## Y2Ru3RhSi4 [P-4m2]
r²SCAN results
partial DOS of Y 4d states at EF per eV and Y atom: 0.54
partial DOS of Ru 4d states at EF per eV and Ru atom: 0.46
partial DOS of Rh 4d states at EF per eV and Rh atom: 0.21
partial DOS of Si 3p states at EF per eV and Si atom: 0.17

## YRh2Ga3 [P6/mmm]
r²SCAN results
partial DOS of Y 4d states at EF per eV and Y atom: 0.79
partial DOS of Rh 4d states at EF per eV and Rh atom: 0.51
partial DOS of Ga 4s states at EF per eV and Ga atom: 0.023
partial DOS of Ga 4p states at EF per eV and Ga atom: 0.44